monoclinic CdC$_2$O$_4$ (#14) by DFT-HSE06 -> electronic permittivity 2.83, refractive index 1.68, birefringence 0.257, reflectance below the gap 0.065, electronic polarisability 7.47 Å³ per formula unit
orthorhombic AgSnAsS$_4$ (#74) by DFT-r2SCAN (remark: has imaginary modes) -> electronic permittivity 9.84, refractive index 3.14, birefringence 0.214, reflectance below the gap 0.267, electronic polarisability 27.7 Å³ per formula unit, highest polar longitudinal frequency 333 cm-1